Calculated properties

GFN1-xTB (tight binding) predicts that laitakarite (Bi4Se3) (remark: doubtful: it relaxed to a cell whose proportions differ from the given one's by over 8%) has a volume of the conventional unit cell (hexagonal axes) of 576.3 Å³, a number of formula units Z of 3 and a volume per atom of 27.44 Å³.